First-principles data

formula; space group; system; theory; remark; result
trigonal NbWTiO9; P3m1, No. 156; -; PET-OMat-S (machine-learned potential); -; softest optical mode frequency at q = 0 (negative if unstable) -54.34 cm^-1
InGa2BPN3; Cm; -; PET-OMAD-S (machine-learned potential); -; softest optical mode frequency at q = 0 (negative if unstable) -372.9 cm^-1
tetragonal CdY2Ag; P4/mmm, No. 123; -; PET-MAD-S 1.6 (machine-learned potential); -; softest optical mode frequency at q = 0 (negative if unstable) 85.21 cm^-1
tetragonal Nb2Co; I4/mcm, No. 140; (110) plane strained biaxially by +3%; HSE06; -; softest optical mode frequency at q = 0 (negative if unstable) 127.2 cm^-1
Rh2PtCu3; Amm2; +4.5% shear strain between [100] and [010]; PBEsol; -; softest optical mode frequency at q = 0 (negative if unstable) 117.5 cm^-1
orthorhombic MoIr5; Cmmm, No. 65; -; r2SCAN; -; softest optical mode frequency at q = 0 (negative if unstable) 96.30 cm^-1
rhombohedral In3P2; R-3m, No. 166; -; HSE06; -; softest optical mode frequency at q = 0 (negative if unstable) 59.89 cm^-1
Pd7Li; Fm-3m; -; HSE06; -; softest optical mode frequency at q = 0 (negative if unstable) 94.57 cm^-1
trigonal W3MoS5Se3; P3m1, No. 156; -0.8% strain applied along the [11-20] axis; r2SCAN+D3(BJ); -; softest optical mode frequency at q = 0 (negative if unstable) 16.66 cm^-1
cubic MgTaIrZn; F-43m, No. 216; -; r2SCAN; -; softest optical mode frequency at q = 0 (negative if unstable) 112.1 cm^-1
orthorhombic AuSn2; Pnnm, No. 58; (010)-plane biaxial strain: +4.5%, cell clamped out of plane; HSE06; -; softest optical mode frequency at q = 0 (negative if unstable) 40.95 cm^-1
RuPt2Au; P4/mmm; -; PBEsol; -; "softest optical mode frequency at q = 0 (negative if unstable) 67.38 cm^-1; ab-plane electron-phonon resistivity at 300 K 11.66 μΩ cm; c-axis electron-phonon resistivity at 300 K 16.63 μΩ cm; total EPC strength λ 0.386; electronic mean free path ℓ at 300 K 6.302 nm"
rhombohedral Ca2Co3Au; R-3m, No. 166; -; HSE06; -; softest optical mode frequency at q = 0 (negative if unstable) 97.86 cm^-1
orthorhombic CsCuS; Cmcm, No. 63; +2.4% [010] uniaxial strain, lateral dimensions fixed; PBEsol; -; "softest optical mode frequency at q = 0 (negative if unstable) 35.14 cm^-1; average high-frequency dielectric constant 4.324; long-wavelength refractive index n_∞ averaged over polarisation directions 2.079"
tetragonal KCoO2; P4/nmm, No. 129; (001) plane strained biaxially by +1%; B3LYP; not the ground state; softest optical mode frequency at q = 0 (negative if unstable) 103.1 cm^-1
rhombohedral Hf2PtNiGe2; R3m, No. 160; in the Ti2PtNiGe2 lattice; CAM-B3LYP; -; softest optical mode frequency at q = 0 (negative if unstable) 102.7 cm^-1
rhombohedral Zn4SSeTe2; R3m, No. 160; -; MACE-MPA-0 (machine-learned potential); -; softest optical mode frequency at q = 0 (negative if unstable) 32.29 cm^-1
rhombohedral Ti3Mo3AgAl; R3, No. 146; -; PBEsol; -; softest optical mode frequency at q = 0 (negative if unstable) 71.24 cm^-1
hexagonal silver aluminum oxide; P63/mmc, No. 194; (11-20) plane strained biaxially by -1.5%; r2SCAN+D3(BJ); -; "softest optical mode frequency at q = 0 (negative if unstable) 30.54 cm^-1; average high-frequency dielectric constant 5.316; long-wavelength refractive index n_∞ averaged over polarisation directions 2.306"
tetragonal Sr2CrO2Cl2; I4/mmm, No. 139; -; r2SCAN; not the ground state; softest optical mode frequency at q = 0 (negative if unstable) 93.30 cm^-1
2H-tantalum diselenide; -; +1.6% strain applied along the [1-100] axis; r2SCAN+D3(BJ); -; softest optical mode frequency at q = 0 (negative if unstable) 16.78 cm^-1
tetragonal Sr2GaO4; I4/mmm, No. 139; in the Sr2AlO4 lattice; SevenNet-0 (machine-learned potential); -; softest optical mode frequency at q = 0 (negative if unstable) 107.6 cm^-1
tetragonal Hf2Pd3Ag; P4mm, No. 99; +1% strain applied along the [001] axis; r2SCAN; -; softest optical mode frequency at q = 0 (negative if unstable) 76.89 cm^-1
orthorhombic Si4C3Ge; Pmm2, No. 25; pressure: 12 GPa; SevenNet-0 (machine-learned potential); -; softest optical mode frequency at q = 0 (negative if unstable) 102.1 cm^-1
hexagonal titanium monoselenide; P63/mmc, No. 194; +0.5% strain applied along the [0001] axis; PBEsol+D3(BJ); -; softest optical mode frequency at q = 0 (negative if unstable) 183.9 cm^-1
famatinite Cu3SbS4; I-42m, No. 121; -; PBEsol; -; softest optical mode frequency at q = 0 (negative if unstable) 75.23 cm^-1
monoclinic ZnCdGa4O8; C2/m, No. 12; +1.2% [001]/[010] shear strain; r2SCAN; -; "softest optical mode frequency at q = 0 (negative if unstable) 77.84 cm^-1; average high-frequency dielectric constant 4.161; long-wavelength refractive index n_∞ averaged over polarisation directions 2.040"
orthorhombic ordered Ge0.3Si0.7; Imm2, No. 44; -0.5% strain applied along the [010] axis; Tersoff (force field); -; softest optical mode frequency at q = 0 (negative if unstable) 104.5 cm^-1
tetragonal Pd4Se; P-421c, No. 114; (001) plane strained biaxially by -3%; PET-OMat-S (machine-learned potential); -; softest optical mode frequency at q = 0 (negative if unstable) 63.58 cm^-1
rhombohedral InGaCdO4; R3m, No. 160; in the InGaZnO4 lattice; PBEsol; -; softest optical mode frequency at q = 0 (negative if unstable) 49.36 cm^-1
V2CuGa; Pmmm; -; HSE06; -; softest optical mode frequency at q = 0 (negative if unstable) 140.8 cm^-1
tetragonal Ba3Mg2Zn; P4/mmm, No. 123; -; HSE06; -; softest optical mode frequency at q = 0 (negative if unstable) 47.83 cm^-1